formula	space group	functional	result
YRhZn₁₁	C2/m, no. 12	DFT (r2SCAN)	interband contribution to ε_2 at 3 eV 17; interband contribution to ε_2 at 5 eV 6.4
YMnIr	Imma	DFT (r2SCAN)	width of the hyperbolic frequency range 0.00 eV; average interband ε₂ between 800 and 2500 nm 34
K₂BrClF₈	Immm, no. 71	DFT (r2SCAN)	energy offset between the first and second valence bands 0.62 eV
RuH	Fm-3m	DFT (r2SCAN)	reflectivity (450 nm) 70 %; reflectivity (550 nm) 73 %; reflectivity (633 nm) 72 %; reflectivity (650 nm) 72 %
HgCd₂ZnSb₄	I2₁2₁2₁, no. 24	strained cells' levels (r2SCAN, without spin-orbit coupling)	DP constant for holes 2.3 eV
CrPd₁₄Ge	P4/mmm, no. 123	DFT (r2SCAN)	PDOS(E_F) of chromium 3d orbitals per eV per atom of Cr 1.81; PDOS(E_F) of palladium 4d orbitals per eV per atom of Pd 1.19; PDOS(E_F) of germanium 4s orbitals per eV per atom of Ge 0.12; PDOS(E_F) of germanium 4p orbitals per eV per atom of Ge 0.29
Mo₃Fe	Cmmm, no. 65	DFT (r2SCAN)	average Bader volume of Mo 15.4 Å^3; average Bader volume of Fe 12.8 Å^3
HfPtAl	P6̄2m, no. 189	DFT (r2SCAN)	electron-phonon coupling strength 0.73; relative contribution of the three lowest phonon branches to λ 29 %; T_c 3.8 K; anisotropic superconducting transition temperature 4.3 K; McMillan T_c 4.1 K; critical temperature T_c estimated with the Allen–Dynes equation 4.3 K